Simulation summary

Bi3Ba9N2 (P-3m1, #164) / r²SCAN+rVV10 (remark: metallic, and in good metals electrons carry most of the heat) / Pugh ratio (K/G): 1.62 / longitudinal wave velocity: 2.89 km s⁻¹ / transverse wave speed c_T: 1.68 km s⁻¹ / average speed of sound: 1.87 km s⁻¹ / Debye temp.: 169 K / minimum lattice thermal conductivity κ_min: 0.32 W/m·K
Mg5ScLa2 (I4/mmm, #139) / r²SCAN (remark: metallic, and in good metals electrons carry most of the heat) / Pugh ratio (K/G): 2.02 / longitudinal wave velocity: 4.28 km s⁻¹ / transverse wave speed c_T: 2.34 km s⁻¹ / average speed of sound: 2.61 km s⁻¹ / Debye temp.: 260 K / minimum lattice thermal conductivity κ_min: 0.56 W/m·K
AlIrRhHf (I-4m2, #119) / r²SCAN (remark: metallic, and in good metals electrons carry most of the heat) / Pugh ratio (K/G): 2.21 / longitudinal wave velocity: 5.13 km s⁻¹ / transverse wave speed c_T: 2.73 km s⁻¹ / average speed of sound: 3.05 km s⁻¹ / Debye temp.: 364 K / minimum lattice thermal conductivity κ_min: 0.95 W/m·K
Y4S3 (C2/m, #12) / r²SCAN (remark: metallic, and in good metals electrons carry most of the heat) / Pugh ratio (K/G): 1.84 / longitudinal wave velocity: 5.54 km s⁻¹ / transverse wave speed c_T: 3.11 km s⁻¹ / average speed of sound: 3.46 km s⁻¹ / Debye temp.: 361 K / minimum lattice thermal conductivity κ_min: 0.80 W/m·K
C3H9AlCl2OSi (P21/c, #14) / r²SCAN+rVV10 / Pugh ratio (K/G): 2.00 / longitudinal wave velocity: 2.95 km s⁻¹ / transverse wave speed c_T: 1.62 km s⁻¹ / average speed of sound: 1.80 km s⁻¹ / Debye temp.: 230 K / minimum lattice thermal conductivity κ_min: 0.63 W/m·K
Ta6O (C2/m, #12) / r²SCAN (remark: metallic, and in good metals electrons carry most of the heat) / Pugh ratio (K/G): 2.71 / longitudinal wave velocity: 4.63 km s⁻¹ / transverse wave speed c_T: 2.30 km s⁻¹ / average speed of sound: 2.58 km s⁻¹ / Debye temp.: 303 K / minimum lattice thermal conductivity κ_min: 0.80 W/m·K
Zn4Cu4Sr3 (Immm, #71) / r²SCAN (remark: metallic, and in good metals electrons carry most of the heat) / Pugh ratio (K/G): 3.36 / longitudinal wave velocity: 3.65 km s⁻¹ / transverse wave speed c_T: 1.69 km s⁻¹ / average speed of sound: 1.90 km s⁻¹ / Debye temp.: 204 K / minimum lattice thermal conductivity κ_min: 0.51 W/m·K
Al3FeHf3Si2 (P-62m, #189) / r²SCAN (remark: metallic, and in good metals electrons carry most of the heat) / Pugh ratio (K/G): 1.59 / longitudinal wave velocity: 5.53 km s⁻¹ / transverse wave speed c_T: 3.23 km s⁻¹ / average speed of sound: 3.59 km s⁻¹ / Debye temp.: 423 K / minimum lattice thermal conductivity κ_min: 1.0 W/m·K